Within HSE06 hybrid DFT, the CdGeAs2(110)/InP(110) heterointerface (remark: not checked against measurements) is found to have a VBO (CdGeAs2 − InP) of 0.45 eV and a CBO (CdGeAs2 − InP) of -0.48 eV.
Within r2SCAN+rVV10 with HSE06 band edges, Pm-3m CsPbF3(100) on I4/mmm Ca2ZnN2(001) is found to have a VBO (CsPbF3 − Ca2ZnN2) of -0.692 eV.
Within r2SCAN+rVV10 with HSE06 band edges, the MgGeP2(001)/Mg2GeO4(110) heterointerface, coincidence cell 2 is found to have a VBO (MgGeP2 − Mg2GeO4) of 2.71 eV and a CBO (MgGeP2 − Mg2GeO4) of -0.453 eV.
Pmc21 AlInN2(110) [wurtzite (10-10)] on I4/m Ga2Te5(100) was studied in r2SCAN+rVV10 with HSE06 band edges, where its VBO (AlInN2 − Ga2Te5) equals -1.60 eV and its CBO (AlInN2 − Ga2Te5) equals -0.58 eV.
Within r2SCAN+rVV10 with HSE06 band edges, the SrZnF4(112)/hexagonal CdSe(11-20) heterointerface is found to have a VBO (SrZnF4 − CdSe) of -3.52 eV and a CBO (SrZnF4 − CdSe) of 2.68 eV.
Within r2SCAN+rVV10 with HSE06 band edges, the AlP(110)/CuAlS2(110) heterointerface, coincidence cell 2 (remark: not checked against measurements) is found to have a VBO (AlP − CuAlS2) of 0.29 eV and a CBO (AlP − CuAlS2) of -0.58 eV.
the ZnTe(110)/MoSe2(0001) heterointerface was studied in r2SCAN+rVV10 with HSE06 band edges, where its VBO (ZnTe − MoSe2) equals -0.0353 eV and its CBO (ZnTe − MoSe2) equals 0.597 eV.
Within r2SCAN+rVV10 with HSE06 band edges, the LiI(111)/Y3TaO7(110) heterointerface is found to have a VBO (LiI − Y3TaO7) of 0.316 eV and a CBO (LiI − Y3TaO7) of 0.214 eV.
Within r2SCAN+rVV10 with HSE06 band edges, the ZrOS(100)/Sr3Sn2O7(100) heterointerface is found to have a VBO (ZrOS − Sr3Sn2O7) of 1.35 eV and a CBO (ZrOS − Sr3Sn2O7) of 0.70 eV.
the Gd3NbO7(010)/MgTiO3(01-12) heterointerface was studied in r2SCAN+rVV10 with HSE06 band edges (remark: 4f levels left out), where its VBO (Gd3NbO7 − MgTiO3) equals 1.40 eV and its CBO (Gd3NbO7 − MgTiO3) equals 0.388 eV.
the hexagonal MoS2(0001)/BaSiN2(010) heterointerface was studied in r2SCAN+rVV10 with HSE06 band edges, where its VBO (MoS2 − BaSiN2) equals -0.59 eV and its CBO (MoS2 − BaSiN2) equals -3.28 eV.
Within r2SCAN+rVV10 with HSE06 band edges, the K2S(111)/ZnCN2(100) heterointerface is found to have a VBO (K2S − ZnCN2) of 1.27 eV and a CBO (K2S − ZnCN2) of -0.295 eV.
C2/m As2Te3(100) on Amm2 BaTiO3(100) was studied in r2SCAN+rVV10 with HSE06 band edges, where its VBO (As2Te3 − BaTiO3) equals 2.10 eV and its CBO (As2Te3 − BaTiO3) equals -0.747 eV.
the SrTiO3(100)/MnSe(100) heterointerface was studied in r2SCAN+rVV10 with HSE06 band edges, where its VBO (SrTiO3 − MnSe) equals -2.92 eV and its CBO (SrTiO3 − MnSe) equals -1.78 eV.
the RbHoS2(10-14)/CaB2O4(001) heterointerface was studied in r2SCAN+rVV10 with HSE06 band edges (remark: 4f levels left out), where its VBO (RbHoS2 − CaB2O4) equals 2.55 eV and its CBO (RbHoS2 − CaB2O4) equals -1.52 eV.
Within r2SCAN+rVV10 with HSE06 band edges, the BeO(11-20)/InSb(110) heterointerface is found to have a VBO (BeO − InSb) of -4.01 eV and a CBO (BeO − InSb) of 5.49 eV.